formula; symmetry; functional; electron effective mass m* [m0]
RbLiMg2Cl6; C2/c; r2SCAN+rVV10; 0.49